HfOsIrSn (F-43m, cubic) was studied in DFT (PBE), where its unit-cell volume (16 atoms) equals 278.2 Å³.
Within r2SCAN+rVV10, CdZn(CN2)2 (I212121, orthorhombic) is found to have a cell volume (32 atoms) of 465.3 Å³.
TiSnS2Te2 (P3m1, trigonal) was studied in PBE+D3(BJ), where its cell volume V (Z = 1) equals 145.3 Å³.
NdSb (I4/mmm, tetragonal) was studied in DFT (PBEsol), where its volume of the conventional unit cell (4 atoms) equals 125.8 Å³.
Within r2SCAN+rVV10, ZrNBr (P213) is found to have a cell volume V of 205.1 Å³ and a number of atoms in the cell of 12.
Within r2SCAN meta-GGA, Al4SnO8 (C2/m) is found to have a volume of the unit cell of 544.4 Å³ and a number of formula units Z of 4.
Within DFT-LDA, HfTaN2 (P-6m2, hexagonal) is found to have a unit cell volume (4 atoms) of 42.68 Å³.
Within HSE06 hybrid DFT, Mg5PdAl (P4/mmm, tetragonal) is found to have a unit cell volume (7 atoms) of 143.9 Å³.
SrMg3Hf2Zr2Sb8 (C2/m, monoclinic) was studied in PET-OMat-S (machine-learned potential), where its unit cell volume (32 atoms) equals 864.9 Å³.
TaMoCo3Al3 (Pmm2, orthorhombic) was studied in DFT (PBEsol), where its conventional cell volume (8 atoms) equals 105.9 Å³.
Within r2SCAN-L, Mn2SnGe (I4mm) is found to have a cell volume V of 120.9 Å³ and a number of atoms in the cell of 8.
ZnSnN2 (R3m, rhombohedral) was studied in DFT-LDA, where its unit-cell volume (hexagonal axes, 12 atoms) equals 157.1 Å³ and its volume per atom equals 13.09 Å³.
Ag3C3N3Te2S (Cm, monoclinic) was studied in PET-MAD-S 1.6 (machine-learned potential), where its volume of the unit cell (Z = 2) equals 651.3 Å³.
Within r2SCAN+D4, CuTe2I (P21/c, monoclinic) is found to have a unit cell volume of 510.6 Å³ and a number of formula units Z of 4.
Within r2SCAN+rVV10, Li3SrTa4O12 (Im-3) is found to have a conventional cell volume of 443.2 Å³ and a number of atoms in the cell of 40.
Within MACE-MPA-0 (machine-learned potential), BaSr2Ti3O9 (Cmmm) is found to have a volume of the conventional unit cell (30 atoms) of 376.3 Å³.
Within PBE0, scheelite LiLuF4 is found to have a unit cell volume of 278.9 Å³ and a number of atoms in the cell of 24.
Within HSE06+D3, RuO2 (P42/mnm) is found to have a conventional cell volume of 61.74 Å³ and a number of formula units Z of 2.
Within DFT (PBEsol), GeSi4C5 (I-4m2, tetragonal) is found to have a volume of the conventional unit cell of 212.9 Å³, a number of formula units Z of 2 and a volume per atom of 10.65 Å³.
BN (F-43m) was studied in HSE06 hybrid DFT, where its unit cell volume equals 46.48 Å³ and its number of formula units Z equals 4.
Within r2SCAN+rVV10, Cs4BeP2 (C2/m, monoclinic) is found to have a unit-cell volume of 501.2 Å³ and a number of formula units Z of 2.
Within r2SCAN meta-GGA, TaW4C5 (Amm2) is found to have a unit-cell volume (Z = 2) of 212.2 Å³ and a volume per atom of 10.61 Å³.
Sc5O7 (C2/m, monoclinic) was studied in r2SCAN+rVV10, where its conventional cell volume (Z = 2) equals 260.2 Å³.
ScMo3O6 (Ia-3) was studied in r2SCAN+U, where its volume of the conventional unit cell (Z = 8) equals 986.4 Å³.